With PBEsol+DMFT, we obtain for monoclinic CoSe$_{2}$ [C2/m] an electronic heat capacity coefficient of 2.901 mJ/(mol K²). In experiments on CoSe2 (phase not stated), the Sommerfeld coefficient is 11.01 mJ/(mol K²) (polycrystal).